First-principles data

| formula | space group | method | bulk modulus K [GPa] | lab value |
|---|---|---|---|---|
| Ti<sub>6</sub>N<sub>6</sub>TeS<sub>2</sub> | P-31m, #162 | PET-MAD-S 1.6 (machine-learned potential) | 167 | - |
| CaV<sub>2</sub>O<sub>4</sub> | I4<sub>1</sub>/a, #88 | r²SCAN+U | 105 | - |
| LiSr<sub>2</sub>AgSb<sub>2</sub> | P-6m2, #187 | BEEF-vdW | 35 | - |
| CaMg<sub>30</sub>NiO<sub>32</sub> | P4/mmm, #123 | r²SCAN+U | 166 | - |
| enargite-type Cu<sub>3</sub>PSe<sub>4</sub> | - | r²SCAN | 72 | - |
| K3Ni2SbO6 | P6322 | r²SCAN+U | 110 | - |
| Y<sub>2</sub>MnIr<sub>3</sub> | P6<sub>3</sub>/mmc, #194 | r²SCAN | 168 | - |
| Ru<sub>3</sub>ZrSi<sub>2</sub> | P-3m1, #164 | PBEsol | 249 | - |
| Sr<sub>2</sub>Pd<sub>2</sub>Ag | C2/c, #15 | PET-OMAD-S (machine-learned potential) | 56 | - |
| SrMnGe<sub>2</sub> | P2<sub>1</sub>/m, #11 | r²SCAN | 55 | - |
| BaZr2N3 | P-3m1 | r²SCAN | 167 | - |
| FeRh<sub>5</sub>Ni<sub>2</sub> | I4/mmm, #139 | PET-OMat-S (machine-learned potential) | 196 | - |
| NbCo<sub>2</sub>Zn | P4/mmm, #123 | r²SCAN | 167 | - |
| UCo<sub>3</sub> | R-3m, #166 | r²SCAN | 140 | - |
| LiTaNb2O8 | Cm | PBEsol | 124 | - |
| Ti<sub>3</sub>SiC<sub>2</sub> MAX phase | - | r²SCAN+D3 | 200 | bulk modulus 190 GPa |